DFT results

Within r2SCAN+rVV10, the 2D heterostructure PtTeSe/MoSSe is found to have a binding energy Eb of 16.28 meV/Å^2, a vdW gap width of 3.461 Å and an interface dipole Δ of 0.124 eV.
the 2D heterostructure PtO2/TeO2 was studied in r2SCAN+rVV10, where its binding energy Eb equals 17.2 meV/Å^2, its vdW gap width equals 2.68 Å and its interface dipole Δ equals 0.163 eV.
Within r2SCAN+rVV10, the 2D heterostructure MgBr2/MoS2 is found to have a binding energy Eb of 12.4 meV/Å^2, a vdW gap width of 3.58 Å and an interface dipole Δ of -0.0826 eV.
Within r2SCAN+rVV10, BiOCl on HfNI is found to have a binding energy Eb of 13.2 meV/Å^2, a vdW gap width of 3.49 Å and an interface dipole Δ of -0.0151 eV.
the 2D heterostructure Mo0.25W0.75Te2/MoTe2 was studied in r2SCAN+rVV10, where its binding energy Eb equals 17.1 meV/Å^2, its vdW gap width equals 3.90 Å and its interface dipole Δ equals 0.0107 eV.
Within r2SCAN+rVV10, the 2D heterostructure In2Se3-oct/GeSe (remark: unreliable, as it has next to no gap) is found to have a binding energy Eb of 18.0 meV/Å^2, a vdW gap width of 3.30 Å and an interface dipole Δ of 0.639 eV.
Within r2SCAN+rVV10, the 2D heterostructure WSSe/HfSe2 is found to have a binding energy Eb of 15.78 meV/Å^2, a vdW gap width of 3.511 Å and an interface dipole Δ of -0.07 eV.
Within r2SCAN+rVV10, the 2D heterostructure SnSe/MoSSe is found to have a binding energy Eb of 20.8 meV/Å^2, a vdW gap width of 3.39 Å and an interface dipole Δ of -0.0615 eV.
Within r2SCAN+rVV10, the 2D heterostructure WTeS/arsenene is found to have a binding energy Eb of 14.68 meV/Å^2, a vdW gap width of 3.506 Å and an interface dipole Δ of 0.09 eV.